Ga2AlAs3 in P3m1 was studied in PW91, where its volume of the conventional unit cell (6 atoms) equals 142.6 Å³ and its volume per atom equals 23.76 Å³.